Computed values

[r2SCAN+rVV10] N3 Y4 (space group R-3m): wavelength of the reflectance dip = 450 nm, R at the reflectance dip = 11 %
[r2SCAN meta-GGA] B6C (space group R-3m): bulk-to-shear modulus ratio = 1.30, longitudinal acoustic velocity = 13.8 km s⁻¹, transverse wave speed c_T = 8.50 km s⁻¹, Debye sound velocity v_D = 9.38 km s⁻¹, characteristic Debye temperature Θ = 1411 K, glass limit of κ_lat = 4.4 W/m·K
[r2SCAN+rVV10] In4 S3 (space group Pnnm): rms atomic displacement of indium per Cartesian direction at 298 K = 0.142 Å, rms atomic displacement of sulfur per Cartesian direction at 298 K = 0.121 Å
[rVV10] In1 Sb1 Te3 (space group Cmc21): formation energy from the elements = -0.17 eV per atom
[DFT (PBEsol)] As1 Bi5 Pd6 Sb2 (space group P1), near pair: density of states N(E) averaged over approximately E_F ± 0.4 eV = 0.443 states/eV per atom
[r2SCAN meta-GGA] N6 Na3 Np2 Tc1 (space group C2/m): formation energy from the elements = -0.83 eV per atom
[r2SCAN meta-GGA] Co1 Cr1 P1 (space group P-62m): intraband plasma frequency = 1.46 eV, √⟨v_F²⟩ = 1.18 ×10⁵ m/s, product of electrical resistivity ρ and carrier mean free path λ = 31.3 ×10⁻¹⁶ Ω m², ħω_p,min = 1.43 eV, largest principal value of ω_p = 1.50 eV, ρλ along the most favorable axis = 27.2 ×10⁻¹⁶ Ω m²
[r2SCAN meta-GGA] Ni3 Pt1 Zn4 (space group P4/mmm): crystal density = 10.71 g/cm^3, energy relative to competing phases = 7 meV per atom, cohesive energy E_c = 3.54 eV per atom, Fermi-level density of states = 0.27 per eV per atom
[r2SCAN + spin-orbit coupling] GaSnF4 (space group C2/m), holes: Seebeck coefficient (1e+18 cm⁻³ doping, 900 K) = 814 uV/K, Seebeck coefficient (1e+19 cm⁻³ doping, 900 K) = 616 uV/K, Seebeck coefficient (1e+20 cm⁻³ doping, 900 K) = 417 uV/K, Seebeck coefficient (1e+21 cm⁻³ doping, 900 K) = 218 uV/K
[HSE06 hybrid DFT] Cu3NbSe2S2 (space group Cmm2), Nb vacancy (remark: further charges may be stable): (−1/0) level relative to the valence band maximum = 0.77 eV, (−1/0) level's depth below the conduction band minimum = 1.55 eV, (−2/−1) level relative to the valence band maximum = 1.52 eV, (−2/−1) level's depth below the conduction band minimum = 0.80 eV
[r2SCAN+rVV10] Bi2 La1 Rb3 S6 (space group C2/m): bulk-to-shear modulus ratio = 1.80, longitudinal acoustic velocity = 3.98 km s⁻¹, transverse wave speed c_T = 2.25 km s⁻¹, Debye sound velocity v_D = 2.50 km s⁻¹, characteristic Debye temperature Θ = 242 K, glass limit of κ_lat = 0.50 W/m·K
[HSE06 + spin-orbit coupling] Au3 S3 Sb1 (space group R3c), hole transport: Seebeck coefficient (1e+18 cm⁻³ doping, 600 K) = 582 uV/K, Seebeck coefficient (1e+19 cm⁻³ doping, 600 K) = 386 uV/K, Seebeck coefficient (1e+20 cm⁻³ doping, 600 K) = 211 uV/K, Seebeck coefficient (1e+21 cm⁻³ doping, 600 K) = 108 uV/K
[r2SCAN meta-GGA] half-Heusler MgNiSb (space group F-43m): real part of the dielectric function at 633 nm = -2.1, imaginary part of the dielectric constant at a wavelength of 633 nm = 5.3
[r2SCAN+rVV10] silicon-carbon-nitrogen glass (65 at.% Si, 17 at.% C and 18 at.% N, density 2.502 g/cm³) (remark: a learned potential made the glass): Cahill minimum lattice thermal conductivity at 300 K = 1.3 W/m·K, high-temperature limit of the Cahill-Pohl minimum thermal conductivity = 1.7 W/m·K, longitudinal sound velocity = 8.53 km s⁻¹, shear wave velocity = 5.24 km s⁻¹
[r2SCAN+U] Co6 O25 Sr12 Zn2 (space group C2/m): m*_h,a = 0.76 m0, hole effective mass along [010] = 0.76 m0, m_h* (⊥ ab plane) = 35 m0
[HSE06 hybrid DFT] Co2 O8 Te3 (space group C2/c): size of the largest magnetic moment inside any cobalt atomic sphere = 2.60 μB
[DFT (PBEsol)] As2 Hf3 Sb2 Zr1 (space group P-3m1): V/N = 21.3 Å3/atom
[HSE06 hybrid DFT] Rb2CsTeH (space group P4/mmm): formation energy from the elements = -0.73 eV per atom
[HSE12s] Cd3PbSn2Se4Te2 (space group C2) (remark: doubtful: the cell and its end members may not have kept one structure): ΔE_mix vs. Immm Pb2SnSe2Te and Immm Cd2SnSe2Te = 4.667 meV per atom
[CAM-B3LYP] ordered GaP0.5Sb0.5 (space group Pmc21), in the unit cell of Al2PSb: calculated energy band gap = 3.29 eV
[rVV10] AsSeCl (space group C2/m): directionally averaged hole effective mass (harmonic mean) = 0.669 m0, Voigt–Reuss–Hill shear modulus = 11.66 GPa, VRH-averaged elastic modulus E = 30.75 GPa, Hill-averaged Poisson ratio = 0.318
[r2SCAN+rVV10] cubic VN (100)/hexagonal C (0001) interface: work of interfacial separation = 0.511 J/m2, minimum distance across the interface d_min = 3.28 Å, Φ(VN) − Φ(C) = -0.605 eV
[OFR2] NaNiF3 (space group Cmcm), neutral F vacancy (site 1 of 2), 30-atom cell (remark: not the ground state): net magnetic moment of the simulation cell (spin only) = 11 μB, largest single-site spin moment (m_max) = 1.698 μB
[r2SCAN meta-GGA] Ca3AuIn3Ge2 (space group P-62m): Drude plasma frequency in the a direction = 2.9 eV, ħω_p,c = 3.0 eV